{"formula": "Ba2CdIrO6", "sg": "Fm-3m, #225", "case": "193Ir Mössbauer spectroscopy", "xc": "DFT (r2SCAN)", "δ(Ir) relative to metallic Ir [mm/s]": 0.87}
{"formula": "LaIrGa5", "sg": "P4/mmm, #123", "case": "193Ir Mössbauer spectroscopy", "xc": "DFT (r2SCAN)", "δ(Ir) relative to metallic Ir [mm/s]": 0.00}
{"formula": "Sc7Ir2S2", "sg": "Imm2, #44", "case": "193Ir Mössbauer spectroscopy", "xc": "DFT (r2SCAN)", "δ(Ir) relative to metallic Ir [mm/s]": 2.67}
{"formula": "Sr2IrSn8", "sg": "P4/mmm, #123", "case": "193Ir Mössbauer spectroscopy", "xc": "DFT (r2SCAN)", "δ(Ir) relative to metallic Ir [mm/s]": -0.96}
{"formula": "Mg8IrBi2", "sg": "C2/m, #12", "case": "193Ir Mössbauer spectroscopy", "xc": "DFT (r2SCAN)", "δ(Ir) relative to metallic Ir [mm/s]": 0.77}
{"formula": "Sr2Rh3IrGe4", "sg": "P-4m2, #115", "case": "193Ir Mössbauer spectroscopy", "xc": "DFT (r2SCAN)", "δ(Ir) relative to metallic Ir [mm/s]": -0.51}
{"formula": "KNaIrBr6", "sg": "P312, #149", "case": "193Ir Mössbauer spectroscopy", "xc": "r2SCAN+rVV10", "δ(Ir) relative to metallic Ir [mm/s]": -1.30}
{"formula": "K2Pr2IrO7", "sg": "R-3c", "case": "193Ir Mössbauer spectrum", "xc": "DFT (r2SCAN)", "δ(Ir) relative to metallic Ir [mm/s]": 1.08}